{"formula": "GaN", "case": "carbon-cadmium pair (C_N–Cd_Ga)", "xc": "HSE06", "remark": "C_N–Cd_Ga(+4) may not be converged; shallow levels aren't counted", "most positive stable charge state [e]": 4}
{"formula": "ordered Hf₀.₅Zr₀.₅O₂", "sg": "Pc", "case": "fluorine-yttrium pair (F_O–Y_Hf), ordered mixed crystal", "xc": "HSE06", "remark": "shallow levels aren't counted", "most positive stable charge state [e]": 1, "q_min (most negative stable charge) [e]": -2}
{"formula": "ferroelectric orthorhombic HfO₂", "case": "yttrium-hydrogen pair (Y_Hf–Hᵢ)", "xc": "HSE06", "remark": "shallow levels aren't counted", "most positive stable charge state [e]": 1, "q_min (most negative stable charge) [e]": -2}
{"formula": "zircon-type ZrSiO₄", "case": "aluminum-hydrogen pair (Al_Si–Hᵢ)", "xc": "HSE06", "remark": "shallow levels aren't counted", "most positive stable charge state [e]": 1, "q_min (most negative stable charge) [e]": -2}
{"formula": "rutile TiO₂", "case": "magnesium-vacancy pair (Mg_Ti–v_O)", "xc": "HSE06", "remark": "sensitive to the host's soft mode; the host may rearrange around Mg_Ti–v_O(+2); shallow levels aren't counted", "most positive stable charge state [e]": 2}
{"formula": "cubic BN", "case": "beryllium-hydrogen pair (Be_B–Hᵢ)", "xc": "HSE06", "remark": "shallow levels aren't counted", "most positive stable charge state [e]": 0, "q_min (most negative stable charge) [e]": -2}
{"formula": "C", "sg": "Fd3̄m", "case": "magnesium-phosphorus pair (Mg_C–P_C)", "xc": "HSE06", "remark": "shallow levels aren't counted", "most positive stable charge state [e]": 1, "q_min (most negative stable charge) [e]": -1}
{"formula": "2H-WSe₂", "sg": "P6₃/mmc", "case": "chlorine-oxygen pair (Cl_Se–O_Se)", "xc": "HSE06", "remark": "shallow levels aren't counted", "most positive stable charge state [e]": 1, "q_min (most negative stable charge) [e]": 0}
{"formula": "AlN", "case": "carbon-germanium pair (C_N–Ge_Al)", "xc": "HSE06", "remark": "shallow levels aren't counted", "most positive stable charge state [e]": 1, "q_min (most negative stable charge) [e]": -2}
{"formula": "zircon-type HfSiO₄", "case": "fluorine-vacancy pair (F_O–v_Hf)", "xc": "HSE06", "remark": "the host may rearrange around F_O–v_Hf(+2); a lower state of F_O–v_Hf(+2) may be missing; shallow levels aren't counted", "most positive stable charge state [e]": 2}
{"formula": "monoclinic Ga₂O₃", "case": "beryllium-titanium pair (Be_Ga–Ti_Ga)", "xc": "HSE06", "remark": "the host may rearrange around Be_Ga–Ti_Ga(+2); shallow levels aren't counted", "most positive stable charge state [e]": 2}
{"formula": "4H-SiC", "case": "magnesium-phosphorus pair (Mg_Si–P_Si)", "xc": "HSE06", "remark": "shallow levels aren't counted", "most positive stable charge state [e]": 1, "q_min (most negative stable charge) [e]": -1}
{"formula": "monoclinic ZrO2", "sg": "P21/c", "case": "Sr on Zr's site next to Sr on Zr's site", "xc": "HSE06", "remark": "the host may rearrange around Sr_Zr–Sr_Zr(0); shallow levels aren't counted", "most positive stable charge state [e]": 0}
{"formula": "GaAs", "case": "selenium-hydrogen pair (Se_As–Hᵢ)", "xc": "HSE06", "remark": "shallow levels aren't counted", "most positive stable charge state [e]": 2, "q_min (most negative stable charge) [e]": 0}
{"formula": "CaF2", "sg": "Fm-3m", "case": "vacancy of Ca next to interstitial F", "xc": "HSE06", "remark": "the host may rearrange around v_Ca–F_i(+2); shallow levels aren't counted", "most positive stable charge state [e]": 2}
{"formula": "alpha-quartz SiO₂", "case": "gallium-sulfur pair (Ga_Si–S_O)", "xc": "HSE06", "remark": "Ga_Si–S_O(+3) has rearranged away from the named sites; Ga_Si–S_O(+3) may not be converged; shallow levels aren't counted", "most positive stable charge state [e]": 3}
{"formula": "hexagonal La₂O₃", "case": "zirconium-hydrogen pair (Zr_La–Hᵢ)", "xc": "HSE06", "remark": "shallow levels aren't counted", "most positive stable charge state [e]": 2, "q_min (most negative stable charge) [e]": -2}
{"formula": "rutile SnO₂", "sg": "P4₂/mnm", "case": "niobium-antimony pair (Nb_Sn–Sb_Sn)", "xc": "HSE06", "remark": "shallow levels aren't counted", "most positive stable charge state [e]": 2, "q_min (most negative stable charge) [e]": 1}
{"formula": "ZnSe", "case": "aluminum-chlorine pair (Al_Zn–Cl_Se)", "xc": "HSE06", "remark": "shallow levels aren't counted", "most positive stable charge state [e]": 2}
{"formula": "zinc-blende Si₀.₅Ge₀.₅", "sg": "F4̄3m", "case": "phosphorus-antimony pair (P_Si–Sb_Si), ordered mixed crystal", "xc": "HSE06", "remark": "shallow levels aren't counted", "most positive stable charge state [e]": 2, "q_min (most negative stable charge) [e]": 1}